Calculations on the (110) facet of BeH₂ (beryllium hydride) [#122] (slab thickness = 11.1 Å) with HSE06 yield a theoretical direct gap E_g,dir of 5.630 eV.

Calculations on Te on Bi's site in BiSbTe3 [P2/m] with r2SCAN+rVV10 with HSE06 band edges (remark: further charges may be stable) yield a zero-phonon line for electron capture in charge state 0 of 0.35 eV, a lattice relaxation energy for electron capture by the 0 charge state of 0.30 eV, a mean phonon energy E_ph for capture of an electron by the 0 charge state of 8 meV, a lower-bound Huang-Rhys factor for capture of an electron by the defect with charge 0 of 35.2 and a classical barrier for nonradiative electron capture in the 0 charge state of 0.00 eV.

Calculations on intermetallic ZrIrPdIn [#216] with r2SCAN (remark: metallic, and in good metals electrons carry most of the heat) yield a ratio of bulk modulus to shear modulus of 5.02, a longitudinal acoustic velocity of 4.35 km/s, a v_t of 1.73 km/s, a mean sound speed of 1.96 km/s, a θ_D of 224 K and a κ_ph,min of 0.64 W/(m·K).

Calculations on KNaTeF6 [P312] with r2SCAN yield a potassium 3p occupation number per atom of 6.0, an occupied K 3p band center relative to the valence band maximum of -11.29 eV, a tellurium 5s occupation number per atom of 1.8, an occupied Te 5s band center relative to the valence band maximum of -7.88 eV, a tellurium 5p occupation number per atom of 1.4 and an occupied Te 5p band center relative to the valence band maximum of -5.84 eV.

With r2SCAN+rVV10, we obtain for a Cu₃PSe₄ (110)/ZnO (101̄0) junction an interface separation energy of 0.602 J/m2, a shortest film–substrate distance of 2.00 Å and an interfacial dipole energy of 0.152 eV.

With HSE06, we obtain for BaSrNi₂O₆ (barium strontium nickel oxide) [#187] a theoretical band-gap energy of 3.10 eV.

Calculations on CoPtPd₂Si₅ (cobalt platinum palladium silicide) [#156] (-3% uniaxial strain parallel to [0001]) with HSE06 yield a theoretical band-gap energy of 0.00 eV.

Calculations on SrCaO₂ (strontium calcium oxide) [#166] with r2SCAN with spin–orbit coupling yield a spin-orbit split-off energy of 0.051 eV, a spin splitting of the valence band of 0.00 meV, a valence-band spin-splitting coefficient α of 0.00 eV Å, a magnitude of the conduction-band spin splitting of 0.00 meV and a spin-splitting coefficient α_CB of 0.00 eV Å.